DFT results

Li7Lu3Cu2As6 in P-3m1 was studied in DFT (r2SCAN), where its density equals 6.49 g/cm³, its energy above competing phases equals 11 meV/atom and its cohesive energy equals 3.72 eV/atom.
Within DFT (r2SCAN), NaBO2 in R-3c (remark: without LO-TO splitting) is found to have a top optical phonon of 1582 cm⁻¹.